Calculated properties

| Compound | Space group | System | Theory | Remark | Net moment [μB/atom] |
|---|---|---|---|---|---|
| Li<sub>2</sub>MnNb<sub>2</sub>O<sub>5</sub> | R3m, no. 160 | - | r²SCAN+U | - | 0.00 |
| Mg<sub>3</sub>HfTi<sub>2</sub>Cu<sub>6</sub> | Cmmm, no. 65 | - | PBEsol | - | 0.09 |
| Fe<sub>3</sub>Co<sub>4</sub> | - | (001)-cut slab, slab thickness ca. 10 Å, Miller indices {100} in the underlying cubic lattice, Ni substitution at the outermost Co positions | r2SCAN | - | 2.07 |
| Ca<sub>2</sub>NiIO<sub>6</sub> | P2<sub>1</sub>/c, no. 14 | - | r²SCAN+U | - | 0.11 |
| MnIr<sub>2</sub>Zn | Fm-3m, no. 225 | - | r2SCAN | not the ground state | 0.81 |
| CrBAsO | Pmc2<sub>1</sub>, no. 26 | - | r2SCAN | - | 0.00 |
| Cu<sub>2</sub>PdO<sub>2</sub> | P2/m, no. 10 | - | r²SCAN+U | - | 0.00 |
| Sc3CoAg2 | P4/mmm | - | PBEsol+SOC | - | 0.07 |
| Sc<sub>6</sub>HfIn<sub>5</sub> | Immm, no. 71 | - | r2SCAN | - | 0.23 |
| gallium vanadate (GaVO<sub>4</sub>) | Pa-3, no. 205 | - | r2SCAN | - | 0.00 |
| Y6Co4NiPd | I4/mmm | +1.2% uniaxial strain along [100] | PBEsol | - | 0.17 |
| KZrVF<sub>7</sub> | Pnna, no. 52 | - | r²SCAN+U | the magnetic order is undecided | 0.30 |
| L12 CrPd<sub>3</sub> | Pm-3m, no. 221 | -1.5% uniaxial deformation along [001], cell otherwise fixed | r2SCAN | - | 0.00 |
| Na<sub>2</sub>CuPuCl<sub>8</sub> | P-1, no. 2 | - | r²SCAN+rVV10 | - | 0.25 |
| MgNiSiO<sub>4</sub> | Pnma, no. 62 | - | r²SCAN+U | - | 0.00 |
| Ba2MnTaO6 | I4/mmm | - | r²SCAN+U | - | 0.00 |
| UIr2Si2 | P4/nmm | - | rVV10 | not the ground state | 0.23 |
| NbFe<sub>3</sub>Al<sub>2</sub> | C2/m, no. 12 | - | r2SCAN | - | 0.00 |
| Sc<sub>3</sub>Hf<sub>3</sub>FeBi<sub>2</sub> | P-62m, no. 189 | - | r2SCAN | - | 0.35 |
| copper tantalum telluride (Cu<sub>3</sub>TaTe<sub>4</sub>) | P-43m, no. 215 | - | HSE06 | - | 0.00 |
| Sc<sub>7</sub>Cu<sub>2</sub>Se<sub>2</sub> | Imm2, no. 44 | - | r2SCAN | - | 0.20 |
| RhPt<sub>6</sub>Ag<sub>3</sub> | P3m1, no. 156 | - | r2SCAN | - | 0.22 |
| KMoSbO<sub>5</sub> | P2<sub>1</sub>/c, no. 14 | - | r²SCAN+rVV10 | - | 0.00 |
| double perovskite NiMnIn<sub>2</sub>O<sub>6</sub> | - | - | r²SCAN+U | - | 0.50 |